Simulation summary

When In5O5(OH)Cl4 (#11) is calculated with optB86b-vdW, the unit-cell volume is 576.6 Å³ and the number of atoms in the cell is 32.
We ran DFT-PBEsol on NiRhIn2 (Fm-3m) and found that its unit cell volume is 251.0 Å³ and its number of formula units Z is 4.
We ran DFT-PBEsol on Mn5O8 (C2/m) (remark: doubtful: this method may have relaxed the cell to another structure than the given one) and found that its volume of the unit cell is 259.6 Å³ and its number of atoms in the cell is 26.
When CoAl3O6 (#7) is calculated with DFT-r2SCAN, the unit cell volume is 170.0 Å³ and the number of atoms in the cell is 20.
When TiVB2 (Amm2) is calculated with DFT-r2SCAN, the cell volume V is 77.84 Å³, the number of formula units Z is 2 and the volume per atom is 9.730 Å³.
When CuPt-ordered InGaP2 (R3m) is calculated with DFT-PBEsol, the volume of the unit cell (hexagonal axes) is 272.5 Å³ and the number of formula units Z is 3.
When vacancy-ordered double perovskite K2SnI6 (#225) is calculated with DFT-r2SCAN, the unit cell volume is 1571 Å³, the number of atoms in the cell is 36 and the volume per atom is 43.63 Å³.
We ran DFT-HSE06 on Lu7ThV5Re2OsB32 (#6) and found that its unit cell volume (48 atoms) is 476.6 Å³.
When PtCoO2 delafossite is calculated with PET-OMAD-S (machine-learned potential), the volume of the unit cell (hexagonal axes, Z = 3) is 120.8 Å³.
We ran PET-OMat-S (machine-learned potential) on Ta11NbSe48I4 (P2) and found that its unit cell volume is 1868 Å³ and its number of formula units Z is 1.
We ran DFT-PBE on ScLuO3 (R32) and found that its unit cell volume (hexagonal axes) is 389.7 Å³ and its number of formula units Z is 6.
When Na4Mg3H10 (#139) is calculated with DFT-r2SCAN, the volume of the conventional unit cell (Z = 2) is 396.1 Å³ and the volume per atom is 11.65 Å³.
When Zr3CN (#148) is calculated with HISS, the cell volume V (hexagonal axes, 30 atoms) is 441.6 Å³ and the volume per atom is 14.72 Å³.
When Ru2PtIn (#139) is calculated with PET-MAD-S 1.6 (machine-learned potential), the volume of the unit cell is 122.7 Å³ and the number of formula units Z is 2.
We ran rVV10 on C14H24Si2 (#12) and found that its volume of the conventional unit cell is 762.0 Å³, its number of atoms in the cell is 80 and its volume per atom is 9.524 Å³.
We ran DFT-r2SCAN on Ca2NpF8 (#139) and found that its volume of the conventional unit cell (Z = 2) is 328.5 Å³ and its volume per atom is 14.93 Å³.
We ran DFT-r2SCAN on Ba3Si2N4 (#74) and found that its unit-cell volume is 697.7 Å³, its number of atoms in the cell is 36 and its volume per atom is 19.38 Å³.
We ran r2SCAN+U on ZnNi2ZrO5 (#51) and found that its unit cell volume is 801.4 Å³ and its number of formula units Z is 8.
When 2H-ZnSe is calculated with DFT-PBE, the unit cell volume is 97.09 Å³, the number of atoms in the cell is 4 and the volume per atom is 24.27 Å³.
We ran DFT-r2SCAN on LaAl2C2 (#164) and found that its unit cell volume (Z = 1) is 70.00 Å³.
When Sn3PO4F3 (R3) is calculated with WC, the volume of the conventional unit cell (hexagonal axes) is 539.0 Å³ and the number of atoms in the cell is 33.
We ran r2SCAN+rVV10 on MoIrRh3Ni3 (#115) and found that its unit-cell volume is 101.8 Å³ and its number of atoms in the cell is 8.
We ran DFT-PBE on V6Pd (#65) and found that its unit cell volume is 197.8 Å³ and its number of atoms in the cell is 14.
We ran DFT-r2SCAN on Mg2PtSn (#36) and found that its cell volume V (Z = 4) is 319.3 Å³.